Calculated properties

r2SCAN shifted to the HSE06 gap run on TaLu3O7 (Cmcm) finished: energy at which direct absorption first reaches 1 per micrometre = 5.20 eV, computed absorption threshold measured from the band-gap energy = 0.23 eV, energy at which direct absorption first reaches 10 per micrometre = 5.79 eV, direct optical absorption coefficient α at λ = 589 nm = 0.00 per μm, maximum theoretical PV efficiency for a 0.5-micrometer-thick absorber (direct absorption only) = 0.0 %